Compound	Symmetry	System	Method	Remark	Result
CH4CsN3	Pnma, #62	-	r2SCAN+rVV10	without LO-TO splitting	highest-frequency Γ mode without LO–TO splitting 3443 cm^-1
C6H4CuN5	P-1, #2	-	r2SCAN+rVV10	without LO-TO splitting	highest-frequency Γ mode without LO–TO splitting 3211 cm^-1
TiCu3Te2S2	Cmm2, #35	-	r2SCAN meta-GGA	-	⟨ε_2^inter⟩ (800–2500 nm) 3.4
Y4Si2O7S3	I4_1/amd, #141	sulfur on the silicon site	HSE06 hybrid DFT	further charges may be stable	trap level E_t − E_v (2+/0) 1.21 eV; trap depth E_c − E_t (2+/0) 2.33 eV